First-principles data

Formula & Space group & Functional & Result \\
\hline
AgNi₂O₄ & R-3m & r²SCAN+U & energy above the ground-state hull 90 meV/atom; electronic density of states at the Fermi level N(EF) 0.42 per eV per atom; band value of the electronic specific heat coefficient 6.86 mJ/(mol K²); crystallographic density Dx 6.36 g/cc \\
Sn2Ge4Te7 & R-3m & r²SCAN+rVV10 & energy above the ground-state hull 27 meV/atom; cohesive energy per atom 3.24 eV per atom; electronic density of states at the Fermi level N(EF) 0.40 per eV per atom; band value of the electronic specific heat coefficient 12.2 mJ/(mol K²); crystallographic density Dx 6.31 g/cc; E_form (SOC) -0.106 eV per atom \\
GdY2Mg3Ru2Pt & Amm2 & DFT-r2SCAN & energy above the ground-state hull 0.0 meV/atom; cohesive energy per atom 4.46 eV per atom; electronic density of states at the Fermi level N(EF) 0.30 per eV per atom; band value of the electronic specific heat coefficient 6.39 mJ/(mol K²); crystallographic density Dx 7.20 g/cc; E_form (SOC) -0.486 eV per atom \\
Ba8Pd5Au & I-4 & DFT-r2SCAN & energy above the ground-state hull 17 meV/atom; cohesive energy per atom 3.42 eV per atom; electronic density of states at the Fermi level N(EF) 0.66 per eV per atom; band value of the electronic specific heat coefficient 21.8 mJ/(mol K²); crystallographic density Dx 6.33 g/cc; E_form (SOC) -0.538 eV per atom \\